When ZrV2S5 (C2/m) is calculated with r²SCAN+rVV10 (remark: the magnetic order is undecided), the total magnetic moment per formula unit is 3.93 μB.

We ran rev-vdW-DF2+SOC on TiGe (P-6m2) (remark: another spin order may be lower) and found that its net moment is 1.00 μB/formula unit.

We ran DFT (PBEsol) on Fe4ZnSi3 (Im-3m) and found that its net magnetic moment is 0.77 μB/formula unit.

We ran r2SCAN meta-GGA on CoNi4Pd3 (Cmmm) (remark: another spin order may be lower) and found that its net moment is 6.27 μB/formula unit.

When MnCoPd2Pt8 (I4mm) is calculated with DFT (PBEsol) (remark: another spin order may be lower), the magnetic moment is 5.73 μB/formula unit.

When MgPd (P4/mmm) is calculated with r2SCAN meta-GGA, the magnetic moment is 0.00 μB/formula unit.

When In2HfF6 (P-3m1) is calculated with r²SCAN+rVV10, the total spin moment per formula unit is 0.00 μB.

When Ge3Te2Se (P-3m1) is calculated with r²SCAN+rVV10, the magnetic moment is 0.00 μB per formula unit.

When LiSrInP2 (P2_1/c) is calculated with DFT (PBE), the total spin moment is 0.00 μB/formula unit.

We ran DFT (PBE) on EuGd3C2Cl3 (P2_1/m) and found that its magnetic moment per formula unit is 28.00 μB.

We ran DFT-LDA on Co3Sn2S2 (R-3m) and found that its magnetic moment per formula unit is 0.73 μB.

We ran PBEsol+D3 on GdN (Fm-3m) and found that its total magnetic moment is 7.0 μB per formula unit.

We ran r²SCAN+rVV10 on CuPt-ordered InGaAs2 (R3m) and found that its net magnetic moment is 0.00 μB per formula unit.

When VSnPtS6 (P3m1) is calculated with HSE12s (remark: another spin order may be lower), the net moment per formula unit is 1.00 μB.

When MoMn2Pt (P4/mmm) is calculated with TM (remark: doubtful: it relaxed to a cell whose proportions differ from the given one's by over 8%; another spin order may be lower), the total magnetic moment is 3.97 μB/formula unit.

When Li2PtH4 (P4_2/mnm) is calculated with r²SCAN+rVV10, the magnetic moment is 0.00 μB per formula unit.